DFT results

Ca2OsO6 in P-3, on the lattice of Sr2OsO6 / EV93 / calculated band gap: 1.22 eV
Cs5RbCl6 in C2/m / r2SCAN+rVV10 / electric field gradient (EFG) Vzz at rubidium nuclei: 0.21 ×10²¹ V/m² / electric field gradient asymmetry η at the rubidium nucleus: 0.68 / absolute value of the nuclear quadrupole coupling constant of rubidium: 0.672 MHz / highest NQR transition frequency for Rb: 0.361 MHz
cubic HfTiFeCo in F-43m / r2SCAN / m(Hf): -0.26 μ_B / m(Ti): -0.63 μ_B / m(Fe): 1.42 μ_B / m(Co): 1.29 μ_B
Au deposited on In2AsP(001) / r2SCAN / interface energy E_int: 0.384 J/m^2
monoclinic Zn2TiF8 in C2/m, for T = 300 K / r2SCAN / lattice contribution to the thermal conductivity: 3.1 W/m-K / isotope-pure lattice thermal conductivity (LTC): 3.1 W/m-K / lattice thermal conductivity including grain-boundary scattering (100 nm grains): 2.5 W/m-K / lattice contribution to the thermal diffusivity: 1.0 mm²/s / ρc_v: 2.95 MJ/(m³ K) / heat-capacity-weighted relative anharmonic linewidth (% of phonon frequency): 5.7
monoclinic zirconium oxide in P21/c, Mg-Sc pair (MgZr–ScZr) / HSE06 / metastable charge-state transition level (-/2-) referenced to the VBM: 1.89 eV / metastable charge-state transition level (-/2-) under the CBM: 3.32 eV / metastable charge-state transition level (2-/3-) referenced to the VBM: 1.37 eV / metastable charge-state transition level (2-/3-) under the CBM: 3.84 eV
trigonal Ti6Sn2O in P-3m1, dilute Pd impurity / r2SCAN (remark: it replaces Sn; with a chemical potential of -1.06 eV for the replaced atom) / heat of solution ΔH_sol from the pure element: -0.55 eV
monoclinic CaHf3Zr2N6 in C2/m / r2SCAN / elastic stiffness C11: 461 GPa / elastic stiffness C12: 107 GPa / elastic stiffness C13: 104 GPa / elastic stiffness C22: 473 GPa / elastic stiffness C23: 152 GPa / elastic stiffness C33: 448 GPa